First-principles data

1. PtCdF6 [P-31c]: r2SCAN E above hull 0.0 meV/atom, E_coh 3.42 eV atom⁻¹, crystal density 6.37 g/cc, formation energy per atom including spin-orbit coupling -1.939 eV atom⁻¹; vs observed: PtCdF6 (LiSbF6 type, R-3): density 6.28 g/cm³ (powder)
2. AgTlLiCl3 [P21/m]: r²SCAN+rVV10 E above hull 53 meV/atom, E_coh 3.14 eV atom⁻¹, crystal density 5.01 g/cc, formation energy per atom including spin-orbit coupling -1.257 eV atom⁻¹